Simulation summary

According to r2SCAN+U, FeCoLaSrO6 (space group Cm) has a site moments (Co) of 1.58 μB and a site moments (Fe) of 3.76 μB.